DFT results

r2SCAN with spin–orbit coupling gives CuScZrSe$_{4}$ [Imma, orthorhombic] (remark: The undoped crystal's own electrons and holes change the coefficient by 10 μV/K or more up to 10¹⁹ per cm³ at 300 K, up to 10²⁰ at 600 K and up to 10²⁰ at 900 K, and the second set's often at heavier doping and lower temperature too. Those values, of which some even have their sign reversed, hang on the overlap, and on giving electrons and holes the same relaxation time. r2SCAN can close a real gap. HSE06 gives these bands a gap of 0.31 eV) an intrinsic S$_{aa}$(300 K) of 26 μV K⁻¹, an intrinsic S$_{aa}$(600 K) of 15 μV K⁻¹, an intrinsic S$_{aa}$(900 K) of -8 μV K⁻¹, an intrinsic S$_{bb}$(300 K) of -57 μV K⁻¹, an intrinsic S$_{bb}$(600 K) of -33 μV K⁻¹ and an intrinsic S$_{bb}$(900 K) of -21 μV K⁻¹.
HSE06 with spin–orbit coupling predicts that p-type transport in BiInS$_{2}$ [C2/c, monoclinic] has a Seebeck coefficient α for a doping density of 1e+20/cm³ at 300 K of -1 μV K⁻¹.
DFT (r2SCAN) predicts that Ca$_{3}$Pt$_{7}$B$_{2}$ [R$\bar{3}$m, rhombohedral] (remark: metallic, and in good metals electrons carry most of the heat) has a bulk modulus divided by modulus of rigidity of 2.25, a longitudinal sound velocity of 4.42 km/s, a shear wave velocity of 2.33 km/s, a Debye velocity of 2.61 km/s, a Debye temperature θ$_{D}$ of 305 K and a minimum lattice thermal conductivity κ$_{min}$ of 0.78 W m⁻¹ K⁻¹.
DFT (r2SCAN) gives Ag2As2O7 [C2/c] a C44 of 53.1 GPa, a C55 of 24.8 GPa, a C66 of 11.7 GPa, a C15 of -10.3 GPa, a C25 of -10.7 GPa and a C35 of -28.0 GPa.